Calculated properties

| Compound | Symmetry | System | Theory | Remark | Result |
|---|---|---|---|---|---|
| erbium monosilicide/cadmium selenide (000-1) interface | - | - | r2SCAN | - | interface energy per unit area -1.18 J/m^2 |
| orthorhombic VW2Ir3 | Pmmm | - | r2SCAN | - | reflectance at a wavelength of 450 nm 60 %; reflectance at a wavelength of 550 nm 58 %; reflectance at a wavelength of 633 nm 56 %; reflectance at a wavelength of 650 nm 56 % |
| orthorhombic Ca3CrN4 | Pbca | - | r2SCAN | - | a-axis electron effective mass 1.1 m0; electron mass parallel to the c-axis 2.2 m0; electron effective mass along b 4.4 m0 |
| radium fluoride (111)/gallium arsenide (111)B junction | - | - | r2SCAN+rVV10 | - | work of separation (WoS) 0.375 J/m^2; minimum atom–atom distance between film and substrate 1.89 Å; interfacial dipole -0.906 eV |
| tetragonal CaNiP2 | I-4m2 | - | r2SCAN | - | T_vis of a 10 nm film 52 %; hyperbolic window width 0.00 eV; ⟨ε2^inter⟩ (800–2500 nm) 20 |
| a-HfO2 with a largely disordered SrW metal gate, with 4.5 O/nm² at the interface | - | - | r2SCAN | a learned potential made the glass | vacuum WF of the gate electrode with the dielectric removed 2.747 eV |
| rhombohedral Pt3C | R-3m | - | r2SCAN | - | volume per atom 13 Å³ per atom |
| PrCoSi | P4/nmm | - | r2SCAN | 4f moments left out | magnetization M 0.0 μB/atom |
| monoclinic palladium acetate | P21/m | - | r2SCAN+rVV10 | - | average Bader volume of Pd 15.9 Å^3; average Bader volume of H 6.6 Å^3; average Bader volume of C 8.0 Å^3; average Bader volume of O 15.3 Å^3 |
| rhombohedral BiMg2MnO6 | R3 | - | r2SCAN | - | Curie point 283 K; mean-field estimate of the ordering temperature 342 K; Weiss temperature 342 K; total magnon bandwidth W_mag 120 meV; spin-wave stiffness coefficient 478 meV Å²; exchange stiffness parameter 3.5 pJ/m |
| monoclinic barium bismuthate | C2/m | under uniaxial strain of -3% in the [001] direction | LAK | - | computed Eg 0.6 eV |
| bixbyite scandium oxide | Ia-3 | Au interstitial migration, 1- charge state | HSE06 | In r2SCAN a form with the displaced host atom further from the guest, or the host further rearranged, lies up to 0.8 eV below the lowest compact form | ΔEm for 3D migration 1.51 eV |